| compound | functional | remark | result |
|---|---|---|---|
| S<sub>0.32</sub>Ge<sub>0.3</sub>Te<sub>0.2</sub>Se<sub>0.18</sub> glass | r2SCAN | a learned potential made the glass | static k value 10.5 |
| HfSiZrO<sub>x</sub> glass (Hf:Si:Zr = 39:38:23) | r2SCAN | a learned potential made the glass | static k value 11.939 |
| Al<sub>0.38</sub>La<sub>0.37</sub>Si<sub>0.25</sub>O<sub>x</sub> glass | r2SCAN | a learned potential made the glass | static k value 13.364 |
| S<sub>0.84</sub>Sb<sub>0.16</sub> glass | r²SCAN+rVV10 | a learned potential made the glass | ε<sub>static</sub> 9.38 |
| silicon yttrium oxynitride glass (Si<sub>0.78</sub>Y<sub>0.22</sub>O<sub>0.299</sub>N<sub>1.061</sub>) | r2SCAN | a learned potential made the glass | static k value 11.459 |
| silicon yttrium strontium lanthanum oxynitride glass (Si<sub>0.53</sub>Y<sub>0.24</sub>Sr<sub>0.17</sub>La<sub>0.06</sub>O<sub>1.264</sub>N<sub>0.277</sub>) | r2SCAN | a learned potential made the glass | static k value 11.703 |
| amorphous Si84Zr16 oxynitride with 57% N | r2SCAN | a learned potential made the glass | static k value 8.800 |
| zinc indium gallium oxide glass (In/(Zn+In+Ga) = 0.21, Ga/(Zn+In+Ga) = 0.13) | r2SCAN | a learned potential made the glass | static k value 12.917 |